Computed values

crystal & space group & system & theory & result \\
\hline
Zr10CrSb5 & I422 & - & DFT-r2SCAN & energy above hull (E_hull) 17 meV/atom; cohesive energy of the solid 5.25 eV atom⁻¹; N(E_F) 0.68 per eV per atom; unrenormalized Sommerfeld coefficient γ_0 25.6 mJ/(mol K²); ρ_calc 7.46 g/cm³; ΔE_f with SOC -0.681 eV atom⁻¹ \\
BaLaNi2Ge4 & Amm2 & - & DFT-r2SCAN & energy above hull (E_hull) 55 meV/atom; cohesive energy of the solid 4.48 eV atom⁻¹; N(E_F) 0.47 per eV per atom; unrenormalized Sommerfeld coefficient γ_0 8.88 mJ/(mol K²); ρ_calc 6.94 g/cm³ \\
ThCo2Si2 & I4/mmm & double counting: fixed, bands: r2scan, kelvin: 600 & r2SCAN+DMFT at 600 K with a fixed double counting & percentage of magnetic-ion-derived states at the poorer edge of the DMFT gap E_g, reported as 0 if E_g is zero or set by a wide band 0.00 %; electronic heat capacity coefficient by DMFT 25.5 mJ/(mol K²) \\
CsCl-type ScRh & - & - & DFT-r2SCAN & S_vib at 50 K 4.2 J/(mol K); S_vib at 100 K 18.4 J/(mol K); S_vib at 200 K 44.2 J/(mol K); S_vib at 298 K 62.2 J/(mol K); S_vib at 600 K 95.8 J/(mol K); S_vib at 1000 K 121.2 J/(mol K) \\
Ca3PdGa3Ge2 & P-62m & +1% biaxial strain in the (0001) plane & PBEsol+DMFT & γ 7.281 mJ/(mol K²) \\
HfZrMoN3 & P-6m2 & - & PBEsol+DMFT & γ 9.888 mJ/(mol K²) \\
Ag2MgGeS4 & I-42m & - & r2SCAN, harmonic & edge wavenumber ratio ν_high/ν_low for the first gap in the r2SCAN lattice vibration spectrum (1 in the absence of a gap) 1.09; r2SCAN-calculated energy of zero-point motion 36.8 meV/atom; r2SCAN vibrational entropy at 298 K 272.8 J/(mol K) \\
FePdP(100) surface & P4/nmm & film thickness 7.2 Å & PBEsol+DMFT & γ 24.186 mJ/(mol K²) \\